formula; space group; functional; remark; total magnetic moment [μB/formula unit]
tetragonal GaIr₂Mo; I4/mmm; r2SCAN meta-GGA; the magnetic order is undecided; 1.13
orthorhombic AmBa₂Cu₂O₇Tl; Pmm2; r²SCAN+U; -; 0.00
tetragonal Ra₅SeTe₄; I4/m; r²SCAN+rVV10; -; 0.00
tetragonal FeGa₂HfMn; I4̄m2; DFT (PBEsol); another spin order may be lower; 3.97